First-principles data

When Cs2Tl2TeSe2 in C2/m is calculated with r2SCAN+rVV10 shifted to the HSE06 gap, the calculated onset above band gap is 0.48 eV, the onset of direct absorption at 10 per μm is 1.28 eV and the efficiency of an ideal solar cell 0.5 μm thick by direct absorption is 16.3 %.

When ScMgAg in Pnma is calculated with r²SCAN, the width of hyperbolic range is 0.00 eV and the mean interband ε2 from 800 to 2500 nm is 48.

When YAlGeO5 in Pbam is calculated with r²SCAN, the hole mass (along b) is 3.6 m_e, the hole mass (along a) is 6.3 m_e and the hole mass (along c) is 18 m_e.

When Au2NbGa in P4/mmm is calculated with r²SCAN, the quadrupole coupling size (Ga) is 9.28 MHz and the highest NQR line (Ga) is 4.64 MHz.

When Na2InAlTe4(100) surface in I-4 is calculated with r²SCAN, the surface energy is 0.36 J/m2.

When CsAuF3 in C2/m is calculated with r²SCAN, the energy above hull is 39 meV/atom, the cohesive energy is 3.26 eV/atom, the density is 6.16 g/cm³ and the formation energy with spin-orbit coupling is -1.920 eV/atom.

When the (010) surface of SrNb2O6 in Pbcn (against: SiC) is calculated with HSE06, as a correction to r2SCAN, the surface ionisation energy by HSE06 is 8.42 eV and the surface electron affinity by HSE06 is 2.94 eV.

We ran r²SCAN on SrPtSn2 in P21/m and found that its wavelength (dip in reflectance) is 620 nm and its reflectance (dip in reflectance) is 42 %.

When Sr3Ag2Fe2O5Se2 in I4/mmm is calculated with r²SCAN, the mean Bader charge (Ag) is 0.26 e, the mean Bader charge (Sr) is 1.58 e, the mean Bader charge (Fe) is 1.73 e, the mean Bader charge (O) is -1.34 e and the mean Bader charge (Se) is -1.01 e.

When a film of W2C(111) on Ca3SnO(110) is calculated with r2SCAN+rVV10, the shortest distance across is 1.96 Å and the interface dipole is 2.28 eV.

When EuAl2Cl8 in P2/c is calculated with r2SCAN+rVV10, the mean on site force constant (Eu) is 73 N/m, the mean on site force constant (Al) is 264 N/m and the mean on site force constant (Cl) is 95 N/m.

When La2Pd3AgGe4 in P-4m2 is calculated with r²SCAN (remark: metallic, and in good metals electrons carry most of the heat), the bulk over shear modulus is 2.60, the longitudinal sound speed is 4.48 km/s, the transverse sound speed is 2.26 km/s, the mean sound speed is 2.53 km/s, the Debye temperature is 278 K and the minimum lattice thermal conductivity is 0.68 W/(m K).

When a 2D sheet of SiBiTe3 in P-31m (N = 2 layers) is calculated with r2SCAN+rVV10, the surface ionization energy is 5.30 eV.

We ran r²SCAN on YPd4In6 in I-42m and found that its formation energy is -0.59 eV/atom.

When NaNbSeS in P6_3mc (T = 600 K) is calculated with r²SCAN, the median free path (heat carriers) is 14 nm, the median speed (heat carriers) is 2.7 km/s and the median lifetime (heat carriers) is 5.2 ps.

When Sc2RhIr in P4/mmm is calculated with r²SCAN, the electrons per atom (filled shells, Sc 3d) is 1.8, the band centre from the Fermi level (filled shells, Sc 3d) is -2.97 eV, the electrons per atom (filled shells, Rh 4d) is 8.4, the band centre from the Fermi level (filled shells, Rh 4d) is -2.97 eV, the electrons per atom (filled shells, Ir 5d) is 8.1 and the band centre from the Fermi level (filled shells, Ir 5d) is -3.27 eV.

We ran r2SCAN with HSE06 band edges on a lithium-on-zinc substitution in Zn4BeS5 in I-4m2 (lattice site 4e (0, 0, 0.2), growth environment where the defect forms most readily) (remark: further charges may be stable) and found that its formation energy with Fermi level at valence band top (charge +1) is 1.44 eV, its formation energy with Fermi level at valence band top (charge 0) is 1.24 eV and its formation energy with Fermi level at valence band top (charge -1) is 1.54 eV.

We ran r2SCAN + spin-orbit coupling on n-type carriers in MgGaAlTe2Se2 in P1 and found that its highest power factor over relaxation time (with a coefficient of at least 100 microvolt per K, 300 K) is 3.3 ×10¹⁰ W/(m K² s).

When NaCl-type ytterbium monoarsenide is calculated with PBE0, the magnetic moment is 0.00 μB/atom.

When Zr(TeO3)2 in Pa-3 is calculated with r2SCAN+rVV10, the formation energy is -1.96 eV/atom.

We ran r²SCAN on Ni3Cu in Pmmm and found that its absorption of a small sphere in water (400 to 700 nm) is 17 μm²/μm³ and its absorption of a small sphere in water (700 to 1350 nm) is 3.4 μm²/μm³.

When ZnTa2O6 (zinc tantalate) in Pbcn is calculated with r²SCAN, the rms displacement at 298 K (O, a) is 0.076 Å, the rms displacement at 298 K (O, b) is 0.079 Å and the rms displacement at 298 K (O, c) is 0.075 Å.

We ran r2SCAN+rVV10 on KAs4O6(N3) in P6/mmm and found that its formation energy is -1.02 eV/atom.

When AlPTe4 in P-42c is calculated with r2SCAN+rVV10, the mean Bader charge (Al) is 2.00 e, the mean Bader charge (P) is -0.28 e and the mean Bader charge (Te) is -0.43 e.

We ran r²SCAN on MnNi5 in P4/mmm and found that its electrons per atom (filled shells, Mn 3d) is 5.6, its band centre from the Fermi level (filled shells, Mn 3d) is -3.31 eV, its electrons per atom (filled shells, Ni 3d) is 8.8 and its band centre from the Fermi level (filled shells, Ni 3d) is -2.25 eV.

We ran r2SCAN with HSE06 band edges on Al on Hf's site in Ba3HfF10 in Cmcm (remark: further charges may be stable) and found that its zero phonon line (electron capture at charge 0) is 5.52 eV, its relaxation energy (electron capture at charge 0) is 2.60 eV, its mean phonon energy (electron capture at charge 0) is 49 meV, its classical barrier to nonradiative capture (electron capture at charge 0) is 0.82 eV, its emission peak if radiative (electron capture at charge 0) is 2.92 eV and its emission width at 300 K (electron capture at charge 0) is 0.98 eV.

When KInH2F4 in I422 is calculated with vdW-DF2, the electron effective mass is 0.93 m_e.

When a film of Rh2P(110) on NaCl(110), fit 3 is calculated with r2SCAN+rVV10 (remark: this method failed a lab check: work of separation), the work of separation is 0.653 J/m².

We ran PBEsol on AgCu2PO4 in I-42m and found that its formation energy is -1.10 eV/atom.

When n-type carriers in Ag2SeF6 in C2/m is calculated with HSE06 + spin-orbit coupling, the Seebeck coefficient at 600 K (doping 1e+18 per cm³) is -702 μV/K, the Seebeck coefficient at 600 K (doping 1e+19 per cm³) is -505 μV/K, the Seebeck coefficient at 600 K (doping 1e+20 per cm³) is -314 μV/K and the Seebeck coefficient at 600 K (doping 1e+21 per cm³) is -153 μV/K.

When BaCu2TiS3Se in P1 is calculated with LAK, the calculated smallest direct gap is 1.158 eV.

We ran optB86b-vdW on Ge7PF32 in I-43m and found that its density is 3.01 g/cm³, its energy above competing phases is 70 meV/atom and its states at Fermi level is 0.08 per eV per atom.